{"formula": "LaPd4Cu", "sg": "Cmmm", "xc": "DFT (r2SCAN)", "elastic constant (C44) [GPa]": 34.9, "elastic constant (C55) [GPa]": 52.2, "elastic constant (C66) [GPa]": 36.3}
{"formula": "Ba4Au2Zn", "sg": "Cm", "xc": "DFT (r2SCAN)", "plasma frequency [eV]": 1.83, "rms Fermi velocity [×10⁵ m/s]": 2.58, "resistivity times mean free path [×10⁻¹⁶ Ω m²]": 40.9, "lowest plasma frequency [eV]": 1.64, "highest plasma frequency [eV]": 2.11, "resistivity times mean free path along best axis [×10⁻¹⁶ Ω m²]": 31.4}